Calculated properties

We ran r²SCAN on La₂Pt₆Al [P3̄m1] and found that its states at Fermi level with spin-orbit coupling is 0.29 per eV per atom and its cohesive energy with spin-orbit coupling is 5.75 eV/atom.